Calculated properties

When Au3InSn2 (No. 139) is calculated with r2SCAN meta-GGA, the average Bader volume of Au is 26.0 Å³, the average Bader volume of In is 19.2 Å³ and the average Bader volume of Sn is 20.5 Å³.
When LaYBiO2 (No. 107) is calculated with r2SCAN meta-GGA, the average Bader volume of La is 20.7 Å³, the average Bader volume of Y is 14.8 Å³, the average Bader volume of Bi is 46.6 Å³ and the average Bader volume of O is 13.7 Å³.
We ran r2SCAN meta-GGA on Nb2Fe3Ru (R-3m) and found that its average Bader volume of Nb is 14.9 Å³, its average Bader volume of Fe is 12.5 Å³ and its average Bader volume of Ru is 17.8 Å³.
We ran r²SCAN+U on Ba3MnFe2O8 (P-3m1) and found that its average Bader volume of Ba is 22.9 Å³, its average Bader volume of Mn is 7.1 Å³, its average Bader volume of Fe is 9.2 Å³ and its average Bader volume of O is 14.2 Å³.
We ran r2SCAN meta-GGA on Ca3Au5 (No. 189) and found that its average Bader volume of Ca is 13.4 Å³ and its average Bader volume of Au is 28.4 Å³.
We ran r2SCAN meta-GGA on ErIr2Si2 (No. 139) and found that its average Bader volume of Er is 14.7 Å³, its average Bader volume of Ir is 21.4 Å³ and its average Bader volume of Si is 11.7 Å³.
We ran r2SCAN meta-GGA on La3AuGe (No. 2) and found that its average Bader volume of La is 28.5 Å³, its average Bader volume of Au is 32.9 Å³ and its average Bader volume of Ge is 31.8 Å³.
When Tm2S3 (No. 11) is calculated with r2SCAN meta-GGA, the average Bader volume of Tm is 14.4 Å³ and the average Bader volume of S is 27.2 Å³.
We ran r²SCAN+rVV10 on C22H22Cl2CuN2O8S2 (No. 2) and found that its average Bader volume of Cl is 5.5 Å³.
When NaZn2GaBr6 (No. 15) is calculated with r²SCAN+rVV10, the average Bader volume of Na is 9.8 Å³, the average Bader volume of Zn is 14.0 Å³, the average Bader volume of Ga is 23.3 Å³ and the average Bader volume of Br is 39.5 Å³.
When BaCoRhAs2 (No. 119) is calculated with r2SCAN meta-GGA, the average Bader volume of Ba is 26.3 Å³, the average Bader volume of Co is 13.3 Å³, the average Bader volume of Rh is 18.9 Å³ and the average Bader volume of As is 23.1 Å³.
We ran r2SCAN meta-GGA on Cs3LaTe2O9 (No. 194) and found that its average Bader volume of Cs is 30.2 Å³, its average Bader volume of La is 18.8 Å³, its average Bader volume of Te is 9.0 Å³ and its average Bader volume of O is 14.8 Å³.
We ran r2SCAN meta-GGA on Ti3Mn3GeSi2 (No. 189) and found that its average Bader volume of Ti is 10.8 Å³, its average Bader volume of Mn is 13.5 Å³, its average Bader volume of Ge is 18.8 Å³ and its average Bader volume of Si is 20.2 Å³.
We ran r2SCAN meta-GGA on Mg4Ag3Bi (R-3m) and found that its average Bader volume of Mg is 6.8 Å³, its average Bader volume of Ag is 30.3 Å³ and its average Bader volume of Bi is 46.5 Å³.
We ran r2SCAN meta-GGA on Mn6Rh5Pt (No. 71) and found that its average Bader volume of Mn is 10.4 Å³, its average Bader volume of Rh is 17.6 Å³ and its average Bader volume of Pt is 19.9 Å³.
When Mg3Ag5In (No. 193) is calculated with r2SCAN meta-GGA, the average Bader volume of Mg is 6.2 Å³, the average Bader volume of Ag is 24.8 Å³ and the average Bader volume of In is 22.5 Å³.
When BaCrO4 (No. 14) is calculated with r2SCAN meta-GGA, the average Bader volume of Ba is 23.5 Å³, the average Bader volume of Cr is 7.2 Å³ and the average Bader volume of O is 16.6 Å³.
When YMg4Co (Pmma) is calculated with r2SCAN meta-GGA, the average Bader volume of Y is 21.9 Å³, the average Bader volume of Mg is 14.1 Å³ and the average Bader volume of Co is 50.5 Å³.
When LiInNb3Cl9 (No. 2) is calculated with r2SCAN meta-GGA, the average Bader volume of Li is 3.8 Å³, the average Bader volume of In is 30.8 Å³, the average Bader volume of Nb is 13.8 Å³ and the average Bader volume of Cl is 27.9 Å³.
We ran r2SCAN meta-GGA on Ca2YRh4Sb3 (No. 115) and found that its average Bader volume of Ca is 14.6 Å³, its average Bader volume of Y is 15.4 Å³, its average Bader volume of Rh is 24.0 Å³ and its average Bader volume of Sb is 25.4 Å³.
When Y2Ni2O7 (No. 227) is calculated with r²SCAN+U, the average Bader volume of Y is 11.6 Å³, the average Bader volume of Ni is 7.0 Å³ and the average Bader volume of O is 11.6 Å³.
We ran r²SCAN+rVV10 on SnAs (No. 107) and found that its average Bader volume of Sn is 22.7 Å³ and its average Bader volume of As is 26.4 Å³.
When Co2NiRh (Pmma) is calculated with r2SCAN meta-GGA, the average Bader volume of Co is 10.7 Å³, the average Bader volume of Ni is 10.6 Å³ and the average Bader volume of Rh is 14.6 Å³.
We ran r²SCAN+rVV10 on H3B3O6 (No. 62) and found that its average Bader volume of H is 1.6 Å³, its average Bader volume of B is 1.5 Å³ and its average Bader volume of O is 17.1 Å³.